Simulation summary

Crystal  Functional  Ideal work of separation [J/m²]  Work of adhesion W_ad (at most 2γ_metal) [J/m²]  Equilibrium interfacial distance d_0 [Å]
interface between Ir(111) and RuB2(110)  r²SCAN+rVV10  4.33  4.33  1.78